| formula | symmetry | method | conventional cell volume [Å³] | number of atoms in the cell |
|---|---|---|---|---|
| BaTiO3 (barium titanium oxide) | Pm | MACE-MPA-0 (machine-learned potential) | 67.44 | 5 |